Simulation summary

Formula, Symmetry, System, Functional, Binding energy for single-Fe insertion [eV], V(host + one Fe atom) − V(host) [Å³], M_tot(host cell + one Fe atom) − M_tot(host cell) [μ_B]
alpha-SrSiO3, C2/c, point defect Fe_i, DFT-r2SCAN, -4.67, 6.3, 4